Crystal	Symmetry	Method	Result
BiScSeY	#160	r2SCAN+rVV10	Y 4d PDOS per atom integrated over occupied states 2.1; Sc 3d PDOS per atom integrated over occupied states 1.8; DOS-weighted average of E − E_F over occupied Sc 3d states -2.51 eV; Bi 6s PDOS per atom integrated over occupied states 1.6; DOS-weighted average of E − E_F over occupied Bi 6s states -10.88 eV; Bi 6p PDOS per atom integrated over occupied states 3.8
F6LiNaSn	#163	r2SCAN	Sn 5s PDOS per atom integrated over occupied states 0.5; normalized first moment of the occupied Sn 5s projected density of states about the VBM -4.79 eV; Sn 5p PDOS per atom integrated over occupied states 0.7; normalized first moment of the occupied Sn 5p projected density of states about the VBM -2.56 eV; F 2p PDOS per atom integrated over occupied states 5.7; normalized first moment of the occupied F 2p projected density of states about the VBM -1.01 eV
InGaRhS4	Imma	r2SCAN	In 5s PDOS per atom integrated over occupied states 0.9; DOS-weighted average of E − E_F over occupied In 5s states -7.37 eV; In 5p PDOS per atom integrated over occupied states 1.5; Ga 4s PDOS per atom integrated over occupied states 1.1; DOS-weighted average of E − E_F over occupied Ga 4s states -7.59 eV; Ga 4p PDOS per atom integrated over occupied states 1.6
LaPtIn5	P4/mmm	r2SCAN	La 5d PDOS per atom integrated over occupied states 2.5; DOS-weighted average of E − E_F over occupied La 5d states -2.57 eV; La 4f PDOS per atom integrated over occupied states 0.2; DOS-weighted average of E − E_F over occupied La 4f states -1.12 eV; Pt 5d PDOS per atom integrated over occupied states 9.0; DOS-weighted average of E − E_F over occupied Pt 5d states -3.76 eV
CuScTi	#129	r2SCAN	Sc 3d PDOS per atom integrated over occupied states 1.9; DOS-weighted average of E − E_F over occupied Sc 3d states -1.21 eV; Ti 3d PDOS per atom integrated over occupied states 3.0; DOS-weighted average of E − E_F over occupied Ti 3d states -1.38 eV; Cu 3d PDOS per atom integrated over occupied states 9.7; DOS-weighted average of E − E_F over occupied Cu 3d states -3.50 eV
AlAu5In2	#8	r2SCAN	Au 5d PDOS per atom integrated over occupied states 9.7; DOS-weighted average of E − E_F over occupied Au 5d states -4.82 eV; In 5s PDOS per atom integrated over occupied states 1.3; DOS-weighted average of E − E_F over occupied In 5s states -5.57 eV; In 5p PDOS per atom integrated over occupied states 2.2; DOS-weighted average of E − E_F over occupied In 5p states -3.91 eV
Fe3ZnSb12	R-3	r2SCAN	Sb 5p PDOS per atom integrated over occupied states 3.3; DOS-weighted average of E − E_F over occupied Sb 5p states -3.17 eV
Fr2SiTe3	#12	r2SCAN+rVV10	Si 3p PDOS per atom integrated over occupied states 2.5; Te 5s PDOS per atom integrated over occupied states 1.8; normalized first moment of the occupied Te 5s projected density of states about the VBM -10.09 eV; Te 5p PDOS per atom integrated over occupied states 4.7; normalized first moment of the occupied Te 5p projected density of states about the VBM -1.41 eV